We ran DFT (PBEsol) on monoclinic Zn4In2AsPN8 (Pm) (remark: doubtful) and found that its harmonic average of the effective mass of holes over crystal directions is 1.019 m_e.
When orthorhombic Si2CN4 (Aea2) (biaxially strained by -4.5% in the (010) plane, cell otherwise fixed) is calculated with DFT (r2SCAN), the harmonic average of the effective mass of holes over crystal directions is 1.722 m_e, the total energy per atom referenced to zero strain is 33.10 meV per atom and the direction-averaged in-plane stress σ_ip (positive for tension) is -9.218 GPa.
We ran r²SCAN+SOC on monoclinic RbSnH2 (C2) (remark: doubtful) and found that its harmonic average of the effective mass of holes over crystal directions is 1.348 m_e.
We ran r²SCAN+rVV10 on monoclinic C7H5Bi (Pc) and found that its harmonic average of the effective mass of holes over crystal directions is 0.574 m_e.
We ran DFT (LDA) on hexagonal lithium disulfide (P63/mmc) (+4.5% (0001) biaxial strain) (remark: doubtful) and found that its harmonic average of the effective mass of holes over crystal directions is 0.864 m_e.
When tetragonal Li2MnCl4 (I-42m) is calculated with SOGGA (remark: doubtful), the harmonic average of the effective mass of holes over crystal directions is 2.608 m_e.
We ran WC on ScGeIO6 (P312) (remark: doubtful: it relaxed to a cell whose proportions differ from the given one's by over 8%) and found that its harmonic average of the effective mass of holes over crystal directions is 1.155 m_e.
When triclinic Cs2KRbIn4O4 (P1) is calculated with DFT (PBEsol), the harmonic average of the effective mass of holes over crystal directions is 1.075 m_e and the mixing energy relative to CsRbIn2O2 and CsKIn2O2 in the Cm structure is 0.479 meV per atom.
We ran DFT (r2SCAN) on Ge2HfZrO6 (Pc) (2 + 2 superlattice) (remark: doubtful) and found that its harmonic average of the effective mass of holes over crystal directions is 1.731 m_e.
When Bi4As2Se3 (P-3m1) is calculated with GAM, the harmonic average of the effective mass of holes over crystal directions is 0.449 m_e.
When CsKBa2Sb2 (P-6m2) (2 + 2 superlattice) is calculated with DFT (PBEsol), the harmonic average of the effective mass of holes over crystal directions is 0.149 m_e, the Hill shear modulus is 15.26 GPa, the E_VRH is 37.73 GPa, the ν_VRH is 0.236, the isotropic aggregate V_P is 2.994 km s⁻¹ and the polycrystalline shear wave velocity is 1.760 km s⁻¹.
When monoclinic Pb3Ge5Se2Te6 (Cm) (uniaxial strain ∥ [100]: +1%, transverse dimensions constant) is calculated with LAK (remark: doubtful), the harmonic average of the effective mass of holes over crystal directions is 0.299 m_e.
When InAlCl6 (C2) is calculated with rVV10, the harmonic average of the effective mass of holes over crystal directions is 2.071 m_e, the Hill shear modulus is 9.96 GPa, the E_VRH is 25.63 GPa and the ν_VRH is 0.287.
We ran MS1 on tetragonal Ba2CaSbBr2Cl (P4/mmm) and found that its harmonic average of the effective mass of holes over crystal directions is 0.335 m_e.
When tetragonal KNa4CuO2Se (P4/mmm) is calculated with DFT (r2SCAN), the harmonic average of the effective mass of holes over crystal directions is 2.102 m_e.
We ran DFT (r2SCAN) on cubic InMgF3 (Pm-3m) and found that its harmonic average of the effective mass of holes over crystal directions is 1.407 m_e.
When triclinic SnZrICl5 (P1) is calculated with DFT (r2SCAN) (remark: doubtful: this method may have relaxed the cell to another structure than the given one), the harmonic average of the effective mass of holes over crystal directions is 1.387 m_e and the max. Γ phonon freq. (computed cell) is 350.8 cm^-1.
When orthorhombic CP2OSe2 (P212121) is calculated with r²SCAN+D3(BJ) (remark: doubtful), the harmonic average of the effective mass of holes over crystal directions is 4.237 m_e.
We ran DFT (r2SCAN) on cubic LiZrIrGe (F-43m) and found that its harmonic average of the effective mass of holes over crystal directions is 0.621 m_e.